Simulation summary

PET-MAD-S 1.6 (machine-learned potential) predicts that Sn3Ge3N8 [Pm] has a unit-cell volume of 201.3 Å³, a number of formula units Z of 1 and a volume per atom of 14.38 Å³.
DFT (r2SCAN) predicts that Pb2Tl4TbK [P4/mmm] has a conventional cell volume of 231.8 Å³, a number of atoms in the cell of 8 and a volume per atom of 28.98 Å³.
PET-MAD-S 1.6 (machine-learned potential) gives HfZr3O8 [P-4m2] a volume of the unit cell of 135.1 Å³ and a number of formula units Z of 1.
PET-MAD-S 1.6 (machine-learned potential) predicts that Mg2NH [Fd-3m] has a conventional cell volume (64 atoms) of 701.7 Å³.
hybrid DFT (HSE06) gives MnK2Cl5Br [I4mm] a volume of the unit cell (18 atoms) of 494.1 Å³.
SevenNet-l3i5 (machine-learned potential) predicts that Ag8CaSr3 [Cm] has a cell volume of 623.1 Å³ and a number of formula units Z of 2.
B3LYP predicts that sodium trititanate [P21/m] has a volume of the conventional unit cell of 295.9 Å³ and a number of formula units Z of 2.
DFT-PBE gives Th6IrZn2 [I4/m] a unit cell volume (36 atoms) of 960.1 Å³.
DFT-PBEsol predicts that PtRaBr6 [R-3m] has a volume of the unit cell (hexagonal axes) of 729.2 Å³ and a number of formula units Z of 3.
SevenNet-l3i5 (machine-learned potential) predicts that InGaO3 [R-3c] has a unit-cell volume (hexagonal axes) of 336.5 Å³, a number of atoms in the cell of 30 and a volume per atom of 11.22 Å³.
rVV10 predicts that Mo2SrSi2C [P4/mmm] has a conventional cell volume of 101.6 Å³ and a number of atoms in the cell of 6.
PET-MAD-S 1.6 (machine-learned potential) predicts that rock-salt AgBr [Fm-3m] has a volume of the unit cell (8 atoms) of 194.6 Å³.
r2SCAN+rVV10 predicts that GaAuPd2 [I4/mmm] has a cell volume of 121.2 Å³, a number of atoms in the cell of 8 and a volume per atom of 15.15 Å³.
RPBE gives α-lithium iridate [C2/m] a volume of the unit cell (Z = 4) of 229.2 Å³.
HSEsol gives Sr2OTe [P4/nmm] a cell volume (8 atoms) of 241.3 Å³.
r2SCAN+D4 predicts that CO2 [Pa-3] has a unit cell volume (Z = 4) of 161.2 Å³ and a volume per atom of 13.43 Å³.